Computed values

Task: estimate the DFT-r2SCAN result for KIn2 in P6/mmm.
Answer: net magnetic moment per formula unit 0.00 μB

Task: estimate the DFT-HSE06 result for CrSi2 in Fm-3m (remark: another spin order may be lower).
Answer: net magnetic moment 3.28 μB per formula unit

Task: estimate the r2SCANh result for Mg3WO6 in R-3.
Answer: net moment per formula unit 0.00 μB

Q: What does r2SCAN+rVV10 give for CaCO3 in P-1, no. 2?
A: The net moment per formula unit is 0.00 μB.